First-principles data

Within r2SCAN, Ga2MnSc3 (Cmmm, #65) is found to have a mean spins with what they induce (Mn) of 2.94 μB.